First-principles data

Within r2SCAN+U, lepidocrocite (FeO2H) in Cmc21 is found to have a unit-cell volume of 149.6 Å³ and a number of atoms in the cell of 16.
Pb2SnLa in P4/mmm was studied in PET-OMAD-S (machine-learned potential), where its unit-cell volume equals 114.2 Å³ and its number of atoms in the cell equals 4.
Ti2Mo2C3 in C2/m was studied in r²SCAN, where its unit-cell volume (14 atoms) equals 158.5 Å³.
Within r²SCAN, TaRbTeO6 in Imma is found to have a unit-cell volume (Z = 4) of 543.6 Å³.
Within r2SCAN+rVV10, Cu3PtY3La in Pmm2 is found to have a unit-cell volume (Z = 1) of 178.1 Å³.
Within GGA-PBEsol, TiTaNbC3 in I4mm is found to have a unit-cell volume of 128.0 Å³, a number of formula units Z of 2 and a volume per atom of 10.67 Å³.
Within SevenNet-0 (machine-learned potential), Sn5C4Ge in R3m is found to have a unit-cell volume (hexagonal axes) of 551.8 Å³, a number of formula units Z of 3 and a volume per atom of 18.39 Å³.
ZnCs3Br5 in I4/mcm was studied in r2SCAN+rVV10, where its unit-cell volume equals 1356 Å³ and its number of atoms in the cell equals 36.
Mo6TiSe8 in R-3 was studied in r²SCAN, where its unit-cell volume (hexagonal axes, 45 atoms) equals 897.3 Å³ and its volume per atom equals 19.94 Å³.
Within HSE06+D3, Mo3Po2S4 in Cmcm is found to have a unit-cell volume of 704.2 Å³, a number of formula units Z of 4 and a volume per atom of 19.56 Å³.
ZnMg3SeTe3 in Pm was studied in BEEF-vdW, where its unit-cell volume (8 atoms) equals 254.3 Å³.
Ge15Si in P3m1 was studied in Tersoff (force field), where its unit-cell volume equals 359.2 Å³ and its number of formula units Z equals 1.
NiYGe in Pnma was studied in r²SCAN, where its unit-cell volume equals 211.6 Å³ and its number of atoms in the cell equals 12.
Within GGA-PBEsol, In2Mn2Ba in I4/mmm is found to have a unit-cell volume of 248.9 Å³ and a number of formula units Z of 2.
Pd8AgSi2 in Immm was studied in r²SCAN, where its unit-cell volume (22 atoms) equals 326.3 Å³ and its volume per atom equals 14.83 Å³.
ZnAlAsTe in R3m was studied in r²SCAN, where its unit-cell volume (hexagonal axes, 12 atoms) equals 306.1 Å³ and its volume per atom equals 25.51 Å³.
Ta2O5 in C2/m was studied in PBE+U, where its unit-cell volume equals 257.7 Å³ and its number of formula units Z equals 2.
Sb2AsS2 in C2/m was studied in r2SCAN+rVV10, where its unit-cell volume equals 491.2 Å³, its number of atoms in the cell equals 20 and its volume per atom equals 24.56 Å³.
Within GFN1-xTB (tight binding), GeSi7 in Pmm2 is found to have a unit-cell volume of 178.2 Å³, a number of formula units Z of 1 and a volume per atom of 22.27 Å³.
AlCuSe2 in P42/m was studied in r2SCAN+D3(BJ)-ATM, where its unit-cell volume (8 atoms) equals 201.2 Å³.
Within GFN1-xTB (tight binding), AlGaInAs3 in P3m1 is found to have a unit-cell volume (6 atoms) of 141.9 Å³.
InLaLi2 in Fm-3m was studied in GGA-PBE, where its unit-cell volume (16 atoms) equals 368.2 Å³.
CdGeTi2O6 in R3 was studied in r²SCAN, where its unit-cell volume (hexagonal axes) equals 367.5 Å³ and its number of formula units Z equals 3.
Within r²SCAN, zinc-blende GeC in F-43m is found to have a unit-cell volume of 95.51 Å³, a number of atoms in the cell of 8 and a volume per atom of 11.94 Å³.